First-principles data

V2AlN in R-3m, No. 166, neutral vanadium-on-aluminum antisite defect, 28-atom cell; rMS-RPBEl; electronic density of states near the Fermi level (within about 0.4 eV) 0.828 states/eV per atom
Nb3Mo3AgAl in R3, No. 146; optB88-vdW; electronic density of states near the Fermi level (within about 0.4 eV) 1.093 states/eV per atom
La4IrO7 in C2/m, No. 12, at 2 GPa; r²SCAN; electronic density of states near the Fermi level (within about 0.4 eV) 0.209 states/eV per atom
LiPdCu6 in P4/nmm, 2 + 2 superlattice; HSE03+SOC; electronic density of states near the Fermi level (within about 0.4 eV) 0.240 states/eV per atom
Hf3Zr2VN6 in P3m1, +2% biaxial strain in the (0001) plane; HSE; electronic density of states near the Fermi level (within about 0.4 eV) 0.294 states/eV per atom; energy relative to the unstrained structure 16.48 meV/atom; mean biaxial stress (tension positive) 11.52 GPa
CoRhAs2 in Pmn21, No. 31; DFT-LDA; electronic density of states near the Fermi level (within about 0.4 eV) 0.531 states/eV per atom; enthalpy of mixing ΔH_mix from the Pnma end members RhAs and CoAs 44.99 meV/atom
4Hb-TaS2; r2SCAN+rVV10; electronic density of states near the Fermi level (within about 0.4 eV) 0.503 states/eV per atom
Cu4TeSe5 in Pmmn, No. 59; HSE; electronic density of states near the Fermi level (within about 0.4 eV) 0.466 states/eV per atom